At the DFT-PBEsol level, monoclinic Ag2CO3 (P2_1/m, monoclinic) (+0.75% [001]/[010] shear strain) shows a strain energy per atom of 0.053 meV/atom and a shear stress of 0.181 GPa. According to PET-OMat-S (machine-learned potential), triclinic SnHgCu2S2Se2 (P1, triclinic) has a bulk modulus B_0 of 55 GPa. At the r2SCAN+rVV10 level, tetragonal Ba5Sb2O2 (P4/mmm, tetragonal) shows a root-mean-square displacement of Ba along one axis at 0 K of 0.044 angstrom, a root-mean-square displacement of Sb along one axis at 0 K of 0.044 angstrom and a root-mean-square displacement of O along one axis at 0 K of 0.069 angstrom. According to r2SCAN+D3(BJ)-ATM, tetragonal ZnAg2SiS4 (I-4, tetragonal) (remark: doubtful: it includes the strain energy of another functional's geometry) has an E_f of -0.67 eV per atom. According to DFT (r2SCAN), MgAg6Zn8 (R-3) has a reflectance (λ = 450 nm) of 74 %, a reflectance (λ = 550 nm) of 73 %, a reflectance (λ = 633 nm) of 79 % and a reflectance (λ = 650 nm) of 80 %. According to DFT-PBEsol, tetragonal Bi4Sc7Zr (I-42m, tetragonal) (in the ZrSc7Sb4 lattice) (remark: without LO-TO splitting) has an ω_max(Γ) of 280 1/cm. At the DFT (r2SCAN) level, the (001) face of tetragonal RhSrGe3 (I4mm, tetragonal) (a half layer of Sr termination above Ge) shows a work function φ of 2.60 eV. At the DFT (r2SCAN) level, rhombohedral AuIr2Si4 (R-3m, rhombohedral) shows a free-carrier plasma frequency of 6.14 eV, a v_F,rms of 8.20 ×10⁵ m/s, a resistivity–mean free path product (ρλ) of 11.2 ×10⁻¹⁶ Ω m², a lowest plasma frequency ω_p of 3.87 eV, a maximum plasma frequency of 7.00 eV and a best-axis ρλ of 8.80 ×10⁻¹⁶ Ω m². At the DFT (r2SCAN) level, arsenopyrite-type RhP2 (P21/c) (at 600 K) shows a κ_L,a of 18 W/(m K), a κ_lat (b axis) of 21 W/(m K) and a κ_L,c of 20 W/(m K). According to DFT (r2SCAN), the (110) face of monoclinic Ga4BaO7 (C2/c, monoclinic) has a specific surface energy of 1.07 J/m². At the DFT (r2SCAN) level, orthorhombic Ni3Ta2S8 (Pbam, orthorhombic) (temp. 600 K) shows a phonon frequency below which 50% of the heat is carried of 57 1/cm and a phonon frequency below which 90% of the heat is carried of 149 1/cm. According to DFT (r2SCAN), cubic AlNdO3 has an electron effective mass m* of 0.42 m0.